DFT results

With HSE06, we obtain for Na2RbTeH (#123) a unit-cell volume (5 atoms) of 135.2 Å³. Calculations on Si2Ge3 (#166) with PET-MAD-S 1.6 (machine-learned potential) yield a volume of the conventional unit cell (hexagonal axes) of 651.8 Å³, a number of formula units Z of 6 and a volume per atom of 21.73 Å³. Calculations on MoBr6 (#162) with HSE06+D3(BJ) yield a conventional cell volume (Z = 1) of 192.9 Å³ and a volume per atom of 27.56 Å³. With LDA, we obtain for TiInAg2CuSe4 (#111) a volume of the unit cell of 223.2 Å³, a number of atoms in the cell of 9 and a volume per atom of 24.80 Å³. With r²SCAN+U, we obtain for V5Mg11O16 (#123) a cell volume V of 306.6 Å³, a number of formula units Z of 1 and a volume per atom of 9.580 Å³. With PBEsol, we obtain for fcc tantalum metal a conventional cell volume (4 atoms) of 72.93 Å³ and a volume per atom of 18.23 Å³. Calculations on Ti3W3C2N4 (P63/mmc) with r2SCAN yield a unit cell volume of 236.9 Å³ and a number of formula units Z of 2. With SevenNet-0 (machine-learned potential), we obtain for Ag3PS4 (Pmn21) a cell volume V (16 atoms) of 355.9 Å³. Calculations on SnY2N (#166) with PBEsol yield a unit cell volume (hexagonal axes, Z = 3) of 242.1 Å³. Calculations on InHgBa (#194) with r2SCAN yield a volume of the conventional unit cell (Z = 2) of 197.8 Å³. Calculations on NbAlCa2O6 (#14) with r²SCAN+rVV10 yield a unit-cell volume of 219.4 Å³ and a number of atoms in the cell of 20. Calculations on stannite copper cadmium tin selenide (#121) with SOGGA yield a conventional cell volume of 380.4 Å³, a number of formula units Z of 2 and a volume per atom of 23.78 Å³. With r2SCAN, we obtain for Mn2Zn2GeO8 (#12) a volume of the conventional unit cell of 266.2 Å³ and a number of atoms in the cell of 26. Calculations on Hg2TeS (R3m) with r²SCAN+rVV10 yield a cell volume V (hexagonal axes) of 360.6 Å³, a number of formula units Z of 3 and a volume per atom of 30.05 Å³. Calculations on NbZrSiC (#187) with r²SCAN-L yield a unit cell volume (8 atoms) of 120.0 Å³ and a volume per atom of 15.01 Å³. With r²SCAN-L, we obtain for W2Ta (#227) a cell volume of 418.9 Å³, a number of formula units Z of 8 and a volume per atom of 17.45 Å³. Calculations on YScN2 (#123) with PET-MAD-S 1.6 (machine-learned potential) yield a unit cell volume (4 atoms) of 52.58 Å³ and a volume per atom of 13.15 Å³. Calculations on copper(II) selenate (#85) with r2SCAN yield a unit cell volume of 177.2 Å³ and a number of formula units Z of 2. Calculations on NbTaO5 (#107) with PET-OMAD-S (machine-learned potential) yield a volume of the unit cell of 263.5 Å³ and a number of atoms in the cell of 14. With PBE, we obtain for Ag3Cu3Sn2 (R3m) a volume of the unit cell (hexagonal axes, Z = 3) of 411.5 Å³. With LDA, we obtain for NaCl-type gallium(III) arsenide a cell volume of 149.2 Å³ and a number of formula units Z of 4. Calculations on TaCaRbO4 (#148) with r2SCAN yield a unit-cell volume (hexagonal axes, 42 atoms) of 850.1 Å³. Calculations on WNbSi4 (#11) with PBE yield a cell volume V of 170.6 Å³ and a number of formula units Z of 2. Calculations on Ga4BP4Sb (R3m) with PET-OMAD-S (machine-learned potential) yield a cell volume V (hexagonal axes) of 590.4 Å³, a number of atoms in the cell of 30 and a volume per atom of 19.68 Å³. With PBEsol, we obtain for Sn2ZnMgAs4 (#42) a volume of the conventional unit cell of 839.6 Å³, a number of formula units Z of 4 and a volume per atom of 26.24 Å³. With HSE06, we obtain for ZrTiC2 (P-3m1) a unit cell volume of 90.66 Å³ and a number of formula units Z of 2. With HSE06, we obtain for SnRu3Sc2 (#12) a unit-cell volume (12 atoms) of 193.1 Å³. With PBEsol, we obtain for Lu2Pd2PBiO2 (#99) a unit cell volume of 140.2 Å³, a number of formula units Z of 1 and a volume per atom of 17.52 Å³. Calculations on rutile SnO2 (P42/mnm) with r²SCAN+rVV10 yield a cell volume (6 atoms) of 72.12 Å³ and a volume per atom of 12.02 Å³. Calculations on KDyP2O7·2H2O (P21/c) with r2SCAN yield a conventional cell volume (Z = 4) of 831.0 Å³. With PBEsol, we obtain for TiFe3Al2 (P4/mmm) a cell volume V (Z = 1) of 71.05 Å³ and a volume per atom of 11.84 Å³. Calculations on CrLi3H6 (#12) with PET-OMat-S (machine-learned potential) yield a unit cell volume of 166.8 Å³ and a number of atoms in the cell of 20.